Within DFT-r2SCAN, TaP in P63/mmc, hexagonal (remark: doubtful) is found to have a cell volume V of 127.3 Å³, a number of formula units Z of 4 and a volume per atom of 15.91 Å³.

Ge2Sb2Se5 in P-3m1, trigonal was studied in r2SCAN+rVV10, where its unit cell volume equals 224.0 Å³ and its number of atoms in the cell equals 9.

Within DFT-r2SCAN, PdRu4Hf5 in P4/mmm, tetragonal is found to have a volume of the unit cell of 171.4 Å³, a number of formula units Z of 1 and a volume per atom of 17.14 Å³.

Within DFT-r2SCAN, CoZrSi in Pnma, orthorhombic is found to have a unit cell volume (12 atoms) of 175.5 Å³ and a volume per atom of 14.63 Å³.

Within DFT-PBEsol, B1 MgS is found to have a unit cell volume (Z = 4) of 138.8 Å³.

VTi2Si2Ge in Cmmm, orthorhombic was studied in DFT-r2SCAN, where its cell volume equals 171.3 Å³ and its number of formula units Z equals 2.

Na5LiCo2C2O14P2 in P1, triclinic was studied in r2SCAN+U, where its unit-cell volume equals 293.0 Å³ and its number of atoms in the cell equals 26.

AlInYN3 in Imm2, orthorhombic was studied in rSCAN, where its volume of the conventional unit cell equals 143.1 Å³ and its number of atoms in the cell equals 12.

SnHgCu2Te4 in Fmm2, orthorhombic was studied in DFT-HSE06, where its cell volume equals 971.8 Å³ and its number of atoms in the cell equals 32.

Ag2KPSe4 in I-42m, tetragonal was studied in DFT-r2SCAN, where its unit cell volume equals 416.8 Å³ and its number of formula units Z equals 2.

Within DFT-PBEsol, antifluorite Li2Po is found to have a conventional cell volume of 293.0 Å³ and a number of atoms in the cell of 12.

ZnAgMg2Ba in I4mm, tetragonal was studied in DFT-HSE06, where its cell volume V (Z = 2) equals 270.3 Å³ and its volume per atom equals 27.03 Å³.

Ag3Zn in Pm-3m, cubic was studied in vdW-DF-cx, where its cell volume (Z = 1) equals 64.82 Å³ and its volume per atom equals 16.20 Å³.

Within DFT-PBEsol, Au4Mn in C2/m, monoclinic (remark: not the ground state) is found to have a cell volume (10 atoms) of 164.6 Å³.

Within DFT-r2SCAN, V17S32 in P-3m1, trigonal is found to have a volume of the conventional unit cell of 885.9 Å³, a number of atoms in the cell of 49 and a volume per atom of 18.08 Å³.

Within DFT-PBEsol, Sc2AgAsSe2 in I-4m2, tetragonal is found to have a unit cell volume (Z = 2) of 321.9 Å³ and a volume per atom of 26.83 Å³.